Calculated properties

DFT-r2SCAN run on BaNiRhSn2 (I-4m2) finished: computed band gap with SOC = 0.00 eV
DFT-r2SCAN run on Hf2Zn3Al (Pmm2) finished: ε_1 at 633 nm = 2.6, imaginary part of the relative permittivity at 633 nm = 17